We ran DFT (r2SCAN) on the (123) surface of Ho3Rh3Ga8 (space group Immm) and found that its work function φ is 4.21 eV.
We ran DFT (r2SCAN) on the (100) facet of BaAlF5 (space group P2_12_12_1) (terminated by F over F, F and F, from the bulk band edges) and found that its conduction band minimum below the vacuum level is 0.73 eV.